First-principles data

Crystal; Space group; Theory; Real permittivity ε′ at 633 nm; Absorptive part ε2 of the complex permittivity for 633 nm light
Ag3Zn2Ga4; P3m1; r²SCAN; -33; 28
Ca4Pd2AgAu; R-3m; r²SCAN; -12; 8.9
Ca2Ir3PtSi4; P-4m2; r²SCAN; -9.6; 15
Ca2Pt4Zn5; Fmmm; r²SCAN; -8.8; 14
AgAu7In2Sb2; C2/m; r²SCAN; -22; 15
Ca2Pd5Ga5; Pmmm; r²SCAN; -9.0; 9.9
YMgIr; P-62m; r²SCAN; -1.9; 23
NaEuTl2; Fm-3m; r²SCAN; -14; 11
ZrTi5N4; C2/m; r²SCAN; -2.7; 19
LuIn3; Pm-3m; r²SCAN; -18; 32
Ag5Al3; P1; r²SCAN; -17; 22
SrCaCuSi3; Fmmm; r²SCAN; 12; 14